DFT results

compound  symmetry  method  result
Tb4PTe3  Cmmm  r2SCAN  conventional cell volume 446.4 Å³; number of formula units Z 2
K2MoO2F4  Cm  r2SCAN+rVV10  cell volume 261.2 Å³; number of atoms in the cell 18
In3BP4  R3m  PET-MAD-S 1.6 (machine-learned potential)  unit cell volume (hexagonal axes) 531.9 Å³; number of atoms in the cell 24
InGeSe3  P-31m  r2SCAN+rVV10  conventional cell volume 256.8 Å³; number of formula units Z 2; volume per atom 25.68 Å³